{"compound": "ZrSnTe4", "space_group": "Cmc21", "method": "HSE06 hybrid DFT", "calculated band gap [eV]": 0.73}
{"compound": "high-temperature monoclinic bismuth phosphate", "method": "r2SCAN meta-GGA", "electrons per atom (filled shells, O 2p)": 5.0, "band centre from the valence band top (filled shells, O 2p) [eV]": -2.86}
{"compound": "terbium chromate(V)", "space_group": "I4_1/a, no. 88", "method": "r2SCAN+U", "density [g/cm³]": 6.43, "energy above competing phases [meV/atom]": 10}
{"compound": "In4As3S", "space_group": "I-42m, no. 121", "method": "r2SCAN meta-GGA", "superconducting gap [meV]": 0.037, "London penetration depth [nm]": 70, "coherence length [nm]": 2800, "Sommerfeld coefficient with phonon enhancement [mJ/(K² mol of formula units)]": 6.9, "states of both spins at Fermi level [per eV per atom]": 0.25, "plasma energy [eV]": 3.4}
{"compound": "Ca5Ag6In", "space_group": "Immm, no. 71", "method": "r2SCAN meta-GGA", "interband ε2 (3 eV)": 3.5, "interband ε2 (5 eV)": 3.4}
{"compound": "Ca2YTe3", "space_group": "Immm, no. 71", "method": "r2SCAN+rVV10", "permittivity at 633 nm (ε1)": 4.1, "permittivity at 633 nm (ε2)": 0.83}
{"compound": "Fr2ZnS2", "space_group": "Ibam, no. 72", "method": "r2SCAN+rVV10 shifted to the HSE06 gap", "refractive index at long wavelengths": 2.06, "electronic permittivity": 4.26, "refractive index at 589 nm": 2.15, "birefringence at long wavelengths": 0.074, "birefringence at 589 nm": 0.082, "Abbe number": 17}
{"compound": "Cs2Cd3Br8", "space_group": "C2/m, no. 12", "method": "r2SCAN+rVV10", "distance to the next valence band [eV]": 0.08}